Computed values

Crystal  Symmetry  System  Functional  Lowest optical phonon frequency at Γ (imaginary shown as negative) [cm⁻¹]
L21 TiCu2Al  -  -1% (110) biaxial strain  EAM (force field)  151.8
Fe6NO  R-3  -  SevenNet-l3i5 (machine-learned potential)  57.61